Simulation summary

| Compound | Space group | Method | Remark | Net magnetic moment [μB/formula unit] |
|---|---|---|---|---|
| GaZn$_{2}$PN$_{4}$ | P2$_{1}$ | DFT-r2SCAN | - | 0.00 |
| triclinic silver dimolybdate | - | r2SCANh | - | 0.00 |
| SnGe9 | I-4 | r2SCAN+rVV10 | - | 0.00 |
| Ti2Hf2VN5 | I4mm | DFT-PBEsol | - | 0.27 |
| Na3Mn2ZrSe6 | C2/m | DFT-r2SCAN | - | 9.0 |
| YTeSe | P4/nmm | DFT-r2SCAN | - | 0.00 |
| Al$_{3}$Ti$_{2}$In$_{2}$Sb$_{7}$ | R3m | DFT-HSE06 | another spin order may be lower | 2.02 |
| In$_{4}$Pd$_{10}$Mn$_{5}$Sb | R$\bar{3}$m | DFT-r2SCAN | - | 22.20 |
| SnCuLa | P$\bar{6}$m2 | DFT-r2SCAN | - | 0.00 |
| GeW2O8 | P212121 | DFT-HSE06 | - | 0.00 |
| TiCrSi4 | P2 | DFT-r2SCAN | - | 0.00 |
| SrGeO$_{2}$ | Pbcm | DFT-r2SCAN | - | 0.00 |
| RhSmP | I4$_{1}$md | DFT-HSE06 | other calculations of this phase find no net moment | 5.13 |
| Cs2HfF6 | P-3m1 | r2SCAN+rVV10 | - | 0.00 |
| AlGa$_{4}$Cu$_{3}$V$_{12}$N$_{4}$ | R3 | DFT-r2SCAN | - | 0.00 |
| Mn$_{3}$Mo$_{2}$Si | P6$_{3}$/mmc | DFT-r2SCAN | - | 0.00 |